Simulation summary

Within r2SCAN, MgGa2O4 [P4122] is found to have a K_0 of 198 GPa. In the lab, MgGa2O4 (spinel, Fd-3m) shows a bulk modulus of 192 GPa (derived from measured elastic constants).

Within DD-RSH-CAM, molybdenum in an interstitial position in anatase (titanium dioxide) is found to have a (4+/3+) charge transition level above the VBM of 3.58 eV and a (4+/3+) charge transition level below the CBM of 1.06 eV.